DFT results

Within r2SCAN+rVV10, LaInO3(100) covered by Cu(111) (remark: this method failed a lab check: a work of adhesion's change between two substrates) is found to have a separation work of 1.33 J/m², a work of adhesion (capped at twice the metal surface energy) of 1.33 J/m² and a contact angle θ of 106 °.